Simulation summary

| formula | space group | case | method | upper cut-off frequency enclosing 50% of the integrated spectral thermal conductivity κ(ω) [cm-1] | upper cut-off frequency enclosing 90% of the integrated spectral thermal conductivity κ(ω) [cm-1] |
|---|---|---|---|---|---|
| Ca6TiO8 | Fm-3m | at 300 K | DFT-r2SCAN | 81 | 230 |